First-principles data

vanadium gallium silicide (V$_2$GaSi) in P6$_3$/mmc / PET-OMAD-S (machine-learned potential) (remark: without LO-TO splitting) / highest zone-center phonon frequency 469 cm-1